formula  space group  method  result
Al4SbPS3  P-6m2  r2SCAN+D4  volume of the conventional unit cell 184.1 Å³; number of formula units Z 1; volume per atom 20.45 Å³
C10H6As4O4  Fmmm  LDA  unit cell volume 1287 Å³; number of atoms in the cell 96
Sc3LaN  Pm-3m  PET-OMat-S (machine-learned potential)  unit cell volume (5 atoms) 102.1 Å³
intermetallic Co3Pd  Pm-3m  GGA-PBEsol  cell volume V 46.20 Å³; number of atoms in the cell 4